Calculated properties

1. La2NiO3F2 in Cccm, (010) surface plane, outermost layer a half-occupied layer of O, subsurface F: r2SCAN+U γ_surf 1.15 J/m2
2. Mn2CrO4 in C2/c: r2SCAN+U elastic stiffness constant C11 215 GPa, elastic stiffness constant C12 155 GPa, elastic stiffness constant C13 133 GPa, elastic stiffness constant C22 230 GPa, elastic stiffness constant C23 147 GPa, elastic stiffness constant C33 229 GPa
3. BeTlCl3 in C2/m, (110) surface plane, 13.6 Å film: r2SCAN+rVV10 surface IP 7.11 eV
4. ScNi2Sb in P63/mmc, (10-10) surface plane, 7.2 Å film: HSE06 density of states N(E) averaged over approximately E_F ± 0.2 eV 0.380 states/eV per atom